First-principles data

Q: What does rev-vdW-DF2 give for In3AlB2N6 (space group Amm2)?
A: The cell volume (24 atoms) is 324.9 Å³.

Q: What does r2SCAN+rVV10 give for Hf5Bi4 (space group I4/m)?
A: The cell volume (Z = 2) is 463.7 Å³ and the volume per atom is 25.76 Å³.

Task: estimate the MACE-MPA-0 (machine-learned potential) result for YAlCO (space group P63mc).
Answer: cell volume 108.9 Å³ and number of formula units Z 2

Task: estimate the r²SCAN result for LaO6Ru2Sr (space group Pmn21, no. 31).
Answer: cell volume 246.0 Å³ and number of atoms in the cell 20

Task: estimate the rMS-RPBEl result for C3GeSi3Sn (space group P3m1, no. 156).
Answer: cell volume 227.4 Å³, number of formula units Z 2 and volume per atom 14.21 Å³

Q: What does LDA give for AgBaIn2Zn (space group I4mm, no. 107)?
A: The cell volume (Z = 2) is 242.6 Å³.

Q: What does MACE-MPA-0 (machine-learned potential) give for TaB (space group Cmcm)?
A: The cell volume is 90.75 Å³ and the number of formula units Z is 4.

Task: estimate the r2SCAN+D3(BJ) result for Mo4SSe7 (space group Pm, no. 6).
Answer: cell volume 241.9 Å³ and number of atoms in the cell 12

Task: estimate the r2SCAN-L result for Cr5W3 (space group P4/mmm, no. 123).
Answer: cell volume 105.5 Å³ and number of atoms in the cell 8

Task: estimate the rVV10 result for C8H2Cl4O4 (space group C2/m).
Answer: cell volume 504.0 Å³, number of atoms in the cell 36 and volume per atom 14.00 Å³

Q: What does PET-OMat-S (machine-learned potential) give for Cd2STe (space group P3m1, no. 156)?
A: The cell volume is 124.2 Å³, the number of formula units Z is 1 and the volume per atom is 31.04 Å³.

Task: estimate the r²SCAN result for 3C-CSi.
Answer: cell volume (Z = 4) 83.06 Å³ and volume per atom 10.38 Å³

Task: estimate the r2SCAN+U result for CuMnFe4O8 (space group F-43m).
Answer: cell volume 609.3 Å³ and number of atoms in the cell 56

Q: What does r2SCAN+rVV10 give for BaLuSb (space group I4/mmm)?
A: The cell volume (12 atoms) is 411.0 Å³.

Task: estimate the LAK result for O4SiSn (space group P2, no. 3).
Answer: cell volume 254.2 Å³ and number of formula units Z 3

Q: What does r2SCAN+SOC give for Nb8Pd (space group Fmmm, no. 69)?
A: The cell volume is 634.4 Å³, the number of formula units Z is 4 and the volume per atom is 17.62 Å³.

Q: What does r²SCAN give for GdI4Na (space group P2/c, no. 13)?
A: The cell volume is 509.9 Å³ and the number of atoms in the cell is 12.

Q: What does r²SCAN give for SeSn2 (space group P63/mmc, no. 194)?
A: The cell volume is 159.1 Å³, the number of formula units Z is 2 and the volume per atom is 26.52 Å³.

Q: What does LDA give for Si (space group Pm-3m)?
A: The cell volume is 15.56 Å³ and the number of atoms in the cell is 1.

Q: What does r²SCAN give for Mn2Se3 (space group C2/m, no. 12)?
A: The cell volume (20 atoms) is 432.6 Å³.

Q: What does SCAN+rVV10 give for GeSe2 (space group I-42d, no. 122)?
A: The cell volume is 321.6 Å³ and the number of formula units Z is 4.

Q: What does r²SCAN give for T′-La2CuO4 (space group I4/mmm)?
A: The cell volume (14 atoms) is 201.1 Å³ and the volume per atom is 14.36 Å³.

Q: What does GGA-PBEsol give for La8SSb2SeTe4 (space group C2/m, no. 12)?
A: The cell volume (32 atoms) is 998.5 Å³ and the volume per atom is 31.20 Å³.

Task: estimate the GGA-PBEsol result for AsIn3Sb2 (space group P3m1, no. 156).
Answer: cell volume (Z = 1) 194.9 Å³ and volume per atom 32.49 Å³